V2.5Ti2.5Se4 (space group I4/m), randomly mixed alloy / r2SCAN / alloy formation energy relative to the end members: 27.8 meV/atom / mixing enthalpy interaction parameter: 0.200 eV per shared site / density ρ: 5.60 g/cc / relative volume deviation from Vegard's law: 0.5 %
Mo0.5Nb0.5Se2 (space group P63/mmc), random alloy / r2SCAN+rVV10 / alloy formation energy relative to the end members: 12.5 meV/atom / mixing enthalpy interaction parameter: 0.150 eV per shared site / net magnetic spin moment μ_spin: 0.06 Bohr magnetons per atom / density ρ: 6.51 g/cc / relative volume deviation from Vegard's law: -0.7 %